DFT results

1. Mo2AsP (space group Pmn2_1): PBEsol unit cell volume 120.1 Å³, number of formula units Z 2, volume per atom 15.01 Å³
2. Ag2VGeO5 (space group P4/nmm): PBE+U unit cell volume 250.0 Å³, number of atoms in the cell 18, volume per atom 13.89 Å³
3. normal spinel Zn2SnO4: PBE unit cell volume (56 atoms) 671.3 Å³, volume per atom 11.99 Å³
4. ZrTiMn2Co2 (space group Pc): MACE-MPA-0 (machine-learned potential) unit cell volume 160.7 Å³, number of formula units Z 2
5. NbW6 (space group R-3m): GFN1-xTB (tight binding) unit cell volume (hexagonal axes, 21 atoms) 351.3 Å³
6. Zr10AlSb6 (space group P-31m): r2SCAN unit cell volume 372.6 Å³, number of atoms in the cell 17, volume per atom 21.92 Å³
7. NaLiCa2AsP (space group Pm): PET-MAD-S 1.6 (machine-learned potential) unit cell volume 302.0 Å³, number of formula units Z 2
8. Sm2O3 (space group P-3m1): PET-OMat-S (machine-learned potential) unit cell volume 74.76 Å³, number of formula units Z 1, volume per atom 14.95 Å³
9. ZrSi2N4 (space group P21/m): PBEsol unit cell volume 174.5 Å³, number of atoms in the cell 14
10. Ca3Al4Sn2 (space group P-62m): PBEsol unit cell volume 208.8 Å³, number of atoms in the cell 9
11. HfNbC2 (space group P4/mmm): r2SCAN unit cell volume 47.17 Å³, number of atoms in the cell 4, volume per atom 11.79 Å³
12. Y2Re2AlSb (space group Amm2): PBEsol unit cell volume 245.5 Å³, number of formula units Z 2
13. RbZnScBr6 (space group P312): r2SCAN+rVV10 unit cell volume 300.9 Å³, number of atoms in the cell 9
14. Ga4Al2PSb5 (space group P3m1): MACE-MPA-0 (machine-learned potential) unit cell volume (12 atoms) 340.3 Å³, volume per atom 28.36 Å³
15. Nb2Si (space group I4/mcm): r2SCAN+SOC unit cell volume 195.6 Å³, number of formula units Z 4, volume per atom 16.30 Å³
16. shcherbinaite (V2O5): PET-OMat-S (machine-learned potential) (remark: doubtful: it relaxed to a cell whose proportions differ from the given one's by over 8%) unit cell volume (Z = 2) 198.6 Å³
17. CuInO3 (space group R3m): PBEsol unit cell volume (hexagonal axes, 15 atoms) 168.9 Å³, volume per atom 11.26 Å³
18. YScSbAsO8 (space group I-4m2): PBEsol unit cell volume (24 atoms) 311.1 Å³
19. KLaHfO4 (space group P4/nmm): r2SCAN unit cell volume (14 atoms) 226.5 Å³, volume per atom 16.18 Å³
20. Ba3Se2Te (space group P-3m1): r2SCAN unit cell volume 234.0 Å³, number of atoms in the cell 6, volume per atom 38.99 Å³
21. Y3Sc5O4 (space group C2): MACE-MPA-0 (machine-learned potential) unit cell volume (24 atoms) 418.2 Å³
22. Ta3TiC2Pb2 (space group P3m1): PET-OMat-S (machine-learned potential) unit cell volume (8 atoms) 131.1 Å³, volume per atom 16.39 Å³
23. ZrNb2Sb (space group Cmcm): r2SCAN unit cell volume 325.1 Å³, number of atoms in the cell 16, volume per atom 20.32 Å³
24. Zn2Sb2O7 (space group C2/c): HSE06 unit cell volume (Z = 4) 637.6 Å³